Computed values

| compound | symmetry | theory | remark | result |
|---|---|---|---|---|
| AlGeO₃ | P-31m, No. 162 | MS-PBEl | - | volume of the conventional unit cell 118.5 Å³; number of atoms in the cell 10 |
| MnBr₂ | R-3m, No. 166 | r2SCAN+U+rVV10 | - | cell volume (hexagonal axes) 242.4 Å³; number of formula units Z 3 |
| Ba16TiOsW6O40 | Cm | DFT-HSE06 | - | unit cell volume 1975 Å³; number of atoms in the cell 128 |
| Y₂ZrN₃ | P-3m1, No. 164 | BLYP | - | cell volume V 84.85 Å³; number of atoms in the cell 6 |
| InGa3Al3P7 | R3m | GFN1-xTB (tight binding) | - | unit cell volume (hexagonal axes, 42 atoms) 941.6 Å³ |
| CoZn₃ | I4/mmm, No. 139 | DFT-r2SCAN | - | cell volume V (Z = 2) 101.7 Å³; volume per atom 12.71 Å³ |
| ScTa₅ | Cmmm, No. 65 | DFT-r2SCAN | - | volume of the unit cell 224.5 Å³; number of atoms in the cell 12 |
| BaSrAuSi₃ | Fmmm, No. 69 | DFT-r2SCAN | - | conventional cell volume 1200 Å³; number of atoms in the cell 48; volume per atom 24.99 Å³ |
| cementite (Fe3C) | Pnma | DFT-HSE06 | - | cell volume V 163.5 Å³; number of formula units Z 4 |
| SbB₇N₈ | P-6m2, No. 187 | PBE+D3(BJ) | - | unit cell volume (16 atoms) 171.2 Å³ |
| BaLa₂ZnO₅ | I4/mcm, No. 140 | DFT-PBEsol | - | volume of the conventional unit cell 538.2 Å³; number of atoms in the cell 36; volume per atom 14.95 Å³ |
| In3GaSe4 | I-42m | DFT-r2SCAN | - | cell volume 435.7 Å³; number of atoms in the cell 16 |
| VMnBC | Cmcm, No. 63 | DFT-r2SCAN | - | unit cell volume 138.2 Å³; number of formula units Z 4; volume per atom 8.640 Å³ |
| BaSrInNbO₆ | F-43m, No. 216 | DFT-r2SCAN | - | unit cell volume (Z = 4) 560.0 Å³ |
| CaAg₂SiS₄ | I-42m, No. 121 | vdW-DF-C09 | doubtful: it relaxed to a cell whose proportions differ from the given one's by over 8% | unit cell volume (Z = 2) 356.3 Å³; volume per atom 22.27 Å³ |
| Ni₆BSi₂ | P-62m, No. 189 | MACE-MPA-0 (machine-learned potential) | - | volume of the unit cell (9 atoms) 92.50 Å³ |
| rutile MgF₂ | P4₂/mnm, No. 136 | r2SCAN+rVV10 | - | unit-cell volume 64.44 Å³; number of atoms in the cell 6 |
| CdZnSn2As4 | I-4 | r2SCAN+rVV10 | - | volume of the unit cell 422.9 Å³; number of formula units Z 2; volume per atom 26.43 Å³ |
| Li₂Ba₂SbBi | P-6m2, No. 187 | optB88-vdW | - | volume of the conventional unit cell 195.7 Å³; number of formula units Z 1 |
| fluorite-type AuGa₂ | - | RPBE | - | unit cell volume (12 atoms) 248.1 Å³ |
| HfZrO4 | P-4m2 | DFT (LDA) | - | volume of the unit cell 64.33 Å³; number of atoms in the cell 6 |
| Co₂AgNi₆Cu₆ | Fmm2, No. 42 | MACE-MPA-0 (machine-learned potential) | - | unit cell volume 709.4 Å³; number of formula units Z 4 |
| VAg3 | P63/mmc | DFT-r2SCAN | - | unit cell volume 137.4 Å³; number of atoms in the cell 8 |
| L12 TaAl₃ | - | EAM (force field) | - | cell volume (Z = 1) 65.89 Å³ |
| RaO | Fm-3m, No. 225 | DFT-r2SCAN | - | volume of the conventional unit cell 188.2 Å³; number of formula units Z 4 |
| KTl₂Br₃ | Immm, No. 71 | DFT-r2SCAN | - | unit cell volume (12 atoms) 443.2 Å³ |
| YAlGa₂N₄ | I-4, No. 82 | DFT-r2SCAN | - | unit cell volume 201.9 Å³; number of atoms in the cell 16; volume per atom 12.62 Å³ |
| Li7O2N | Immm | DFT-PBE | - | cell volume V (Z = 2) 165.2 Å³ |
| IrCo₃GeSi₃ | Pm, No. 6 | DFT-PBEsol | - | volume of the unit cell (Z = 1) 98.55 Å³ |
| L12 Fe₃Ga | - | DFT-r2SCAN | - | conventional cell volume (Z = 1) 48.28 Å³ |
| chalcopyrite BeSiN2 | I-42d | SevenNet-0 (machine-learned potential) | - | volume of the conventional unit cell (Z = 4) 135.3 Å³ |
| Ta₄Au | Fmmm, No. 69 | PET-OMat-S (machine-learned potential) | - | unit cell volume (20 atoms) 360.9 Å³ |